Computed values

Task: estimate the r2SCAN result for tetragonal Ga<sub>2</sub>Te<sub>5</sub> in No. 87.
Answer: unit cell volume (Z = 2) 459.5 Å³